formula & system & theory & total density-of-states effective mass at 300 K [mₑ] & effective density of states (300 K) [×10¹⁹ per cm³] & modeled Seebeck coefficient at a carrier concentration of 1 × 10¹⁸ cm⁻³ and 300 K [μV/K] & highest model-predicted power factor (PF) at 300 K [μW/(cm K²)] & optical dielectric constant & static dielectric constant ε$_{0}$ \\
\hline
alpha-HgS & free carriers (electrons) & PBEsol on HSE06 bands with spin–orbit coupling & 0.54 & 1.0 & -410 & 3.8 & 7.50 & 19.8 \\